Simulation summary

C54 titanium disilicide [#70], strained +2.25% in shear between [100] and [001] / HSE06 hybrid DFT / density of states within about 0.2 eV of the Fermi energy 0.267 states/eV per atom
Ge5Te6 [R-3m] / r²SCAN+rVV10 / ρλ product along the least favorable axis 33.9 ×10⁻¹⁶ Ω m²